Sr$_6$Ca$_2$Mn$_3$Fe$_5$O$_{24}$ (#3)
functional: HSE
computed bandgap E$_g$ for a single spin orientation: 1.85 eV

RuBi$_4$Cl$_2$ (#87)
functional: r2SCAN+rVV10
electron density-of-states effective mass: 2.0 m0
effective density of states in the conduction band at 300 K: 6.8e+19 cm⁻³
energy offset of the second conduction band from the first: 0.30 eV
hole mass: 3.1 m0
m$_{dh}$*: 6.9 m0
effective density of states in the valence band at 300 K: 4.5e+20 cm⁻³

hexagonal Cu3Pt2Tb (20-21) surface (P6/mmm)
functional: r²SCAN
surface energy γ: 1.64 J m⁻²

CoRhPd (#63)
functional: r²SCAN
L*: 86
a* coordinate in CIELAB color space: 1
CIE b*: -1
chroma C*: 1

monoclinic ZrO$_2$ (#14), Al-Ta pair ($\mathrm{Al_{Zr}}$–$\mathrm{Ta_{Zr}}$)
functional: r²SCAN
lowest obtained energy ΔE$_{min}$ at 4.56 Å defect spacing and charge 0, measured from the closest-pair configuration: 0.22 eV

SrPtSn (#129)
functional: SevenNet-l3i5 (machine-learned potential)
minimum optical phonon frequency ω$_{min}$ at the Γ point (imaginary modes negative): -34.32 1/cm

Rb$_2$TlCo$_2$F$_7$ (#44)
functional: r2SCAN+U
energy offset ΔE to the next same-spin valence band: 0.00 eV

Cmmm BiTi$_8$O$_7$ (010)/P6$_3$/mmc BaAgP (11-20), lattice match 2
functional: r2SCAN+rVV10 with HSE06 band edges
remark: this method failed a lab check: a barrier's change between two metals on one substrate
n-SBH: 0.233 eV
p-SBH: 0.502 eV

TaS$_3$ (#12)
functional: r2SCAN+rVV10
exfoliation energy per unit area: 20.1 meV/Å^2
exfoliation energy per atom: 42 meV atom⁻¹
monolayer density of states at the Fermi level: 0.10 per eV per atom
Φ$_{monolayer}$: 4.71 eV
monolayer thickness excluding van der Waals radii: 7.41 angstrom

Zn(Ga$_x$Rh$_{1-x}$)$_2$O$_4$ (x = 0.75) (#227), random solid solution
functional: r²SCAN
volume per atom: 10.5 Å^3/atom

R-3m Ba$_2$NF (10-14) covered by I4/mmm indium (101)
functional: r2SCAN+rVV10
minimum atom–atom distance between film and substrate: 2.18 angstrom
interface dipole: 2.59 eV

Li3MoO3H3 (R3)
functional: DFT-LDA
computed minimum direct band gap: 2.872 eV

ordered Mg$_{0.25}$Cd$_{0.75}$Te (#115), constrained to the MgZn$_3$Te$_4$ lattice
functional: HSE
remark: without LO-TO splitting
top zone-centre optical mode: 315 1/cm

RhVO$_4$ (#63)
functional: r²SCAN
average electron effective mass: 1.70 m0

ScHf3N2 (P-3m1)
functional: r²SCAN
L*: 71
a* coordinate in CIELAB color space: -1
CIE b*: 5
chroma C*: 5

P4$_2$/mnm magnesium tantalate (101) covered by R-3c alumina (01-12)
functional: r2SCAN+rVV10
work of interfacial separation: 1.65 J m⁻²
minimum atom–atom distance between film and substrate: 1.77 angstrom
interface dipole: -1.30 eV

ordered In$_{0.5}$Ga$_{0.5}$F$_3$ (#148)
functional: r²SCAN
shear modulus: 33 GPa
Young's modulus E: 73 GPa

Rb$_2$NaCaCl$_5$ (#63)
functional: r2SCAN+rVV10
average electron effective mass: 0.54 m0

C$_8$H$_{16}$F$_4$O$_2$Te (#2)
functional: r2SCAN+rVV10
d$_{NN}$(C–H): 1.09 angstrom
d$_{NN}$(C–O): 1.44 angstrom
d$_{NN}$(Te–F): 1.88 angstrom

Sc$_8$Ni$_2$Ir (#12)
functional: r²SCAN
worst-axis resistivity scaling figure of merit ρ$_0$ × λ: 51.8 ×10⁻¹⁶ Ω m²

(10-14) U$_2$SbTe surface (#166)
functional: RPBE
RPBE molecular adsorption energy of N$_2$: -0.36 eV

lacunar spinel AlMo$_4$S$_8$ (#216)
functional: r²SCAN
d$_{NN}$(Al–S): 2.27 angstrom
d$_{NN}$(Mo–S): 2.34 angstrom

Cs$_3$Mo$_2$O$_6$F$_3$ (#194)
functional: r²SCAN
high-frequency dielectric constant: 2.68
ionic contribution to the dielectric constant: 4.11
RI: 1.64
n$_{max}$ − n$_{min}$: 0.075
optical reflectivity at photon energies below E$_g$: 0.059
α$_{el}$: 23.4 Å³ per formula unit

ZnMn$_2$O$_4$ (#8)
functional: r2SCAN+U
E$_{hull}$: 49 meV atom⁻¹
D$_{calc}$: 5.26 g/cm3
measured: ZnMn2O4 (hetaerolite, I41/amd): density 5.2 g/cm³